Simulation summary

Q: What does DFT-HSE06 give for MnAs2Se2 in P-3m1 (remark: doubtful: it includes the strain energy of another functional's geometry)?
A: The ΔEf is 0.03 eV per atom.

Task: estimate the DFT-r2SCAN result for rhombohedral Y3Co2Al7 in R-3m, no. 166.
Answer: ΔEf -0.50 eV per atom

Q: What does rev-vdW-DF2 give for orthorhombic HfTaGe in Ima2, no. 46 (remark: doubtful: it includes the strain energy of another functional's geometry)?
A: The ΔEf is -0.43 eV per atom.

Q: What does DFT-r2SCAN give for tetragonal Al2Zr2S2F7 in I4/mmm, no. 139?
A: The ΔEf is -3.26 eV per atom.

Task: estimate the DFT-HSE06 result for orthorhombic Sr2W2N5 in Ima2, no. 46.
Answer: ΔEf -0.70 eV per atom

Task: estimate the DFT-HSE06 result for orthorhombic PbCdSnS3 in Imm2, no. 44 (remark: doubtful: it includes the strain energy of another functional's geometry).
Answer: ΔEf -0.48 eV per atom

Task: estimate the PET-OMat-S (machine-learned potential) result for orthorhombic TiV2Mo in Immm, no. 71.
Answer: ΔEf -0.04 eV per atom

Task: estimate the DFT-r2SCAN result for tetragonal CaTiAl4 in P4/nmm, no. 129.
Answer: ΔEf -0.24 eV per atom

Task: estimate the vdW-DF3-opt2 result for tetragonal Sn4S5 in I4/m, no. 87.
Answer: ΔEf -0.51 eV per atom

Q: What does r²SCAN+rVV10 give for trigonal Ga2BAsS2 in P3m1, no. 156?
A: The ΔEf is -0.52 eV per atom.

Q: What does r²SCAN+rVV10 give for RbSbO3 in P6322?
A: The ΔEf is -1.80 eV per atom.

Task: estimate the DFT-PBEsol result for Cs2AgSbCl6 double perovskite in Fm-3m.
Answer: ΔEf -1.35 eV per atom